DFT results

GeSbTe3 (space group R-3); HSE06+D3; volume of the conventional unit cell (hexagonal axes, 30 atoms): 981.1 Å³; volume per atom: 32.70 Å³
CaLa₄Ru₂ (space group No. 11); r2SCAN meta-GGA; cell volume V: 445.5 Å³; number of atoms in the cell: 14; volume per atom: 31.82 Å³